Computed values

| crystal | symmetry | functional | result |
|---|---|---|---|
| tetragonal La2ZrIr4Ge3 | P-4m2 | r2SCAN | atomic volume 19.4 Å3/atom |
| orthorhombic As3P | Cmcm | r2SCAN | mean interband ε″ (800–2500 nm) 37 |